P63/mmc Ru(10-10) on Pm-3m BaZrO3(100) by r2SCAN+rVV10 => minimum interfacial distance 2.15 Å, interface dipole Δ 1.01 eV
Fm-3m Yb(100) on Pnma CuSbS2(100) by r2SCAN+rVV10 => minimum interfacial distance 2.63 Å, interface dipole Δ -1.51 eV